Computed values

Formula; Symmetry; Theory; Volume [Å³/atom]
Al2AsSb; P-4m2; PBE; 27
SrAs2O6; P63/mcm, No. 193; r²SCAN; 12
TiPO3F3; R3, No. 146; r2SCAN+rVV10; 16
RbReNCl5; P-1; r2SCAN+rVV10; 25